Calculated properties

[PET-MAD-S 1.6 (machine-learned potential)] InGa₅ScP₇ [#160] (remark: without LO-TO splitting): maximum zone-center phonon frequency (no LO-TO splitting) = 396 cm⁻¹